Simulation summary

When ZnAg3 in Pm-3m is calculated with DFT-r2SCAN, the unit cell volume (Z = 1) is 66.27 Å³. We ran DFT-r2SCAN on Be₃Hg₂SnSe₆ in C2 and found that its unit cell volume (Z = 2) is 643.3 Å³. When GeTiO₄ in P-4m2 is calculated with DFT-PBE, the unit cell volume is 61.42 Å³ and the number of formula units Z is 1. When Gd(C₆H₄O₃N)(SO₄)·2H₂O in P-1 is calculated with r²SCAN+rVV10, the unit cell volume is 552.8 Å³ and the number of formula units Z is 2.